DFT results

When TiTeSe4O12 (P-1, no. 2) is calculated with GGA-PBEsol, the calculated VBM–CBM gap is 1.88 eV.